When a film of ScAl3N4(010) [Cm] [wurtzite (11-20)] on SnWO4(010) [Pnna] is calculated with r2SCAN+rVV10 with HSE06 band edges, the valence offset (film less substrate) is 0.00891 eV and the conduction offset (film less substrate) is 3.27 eV.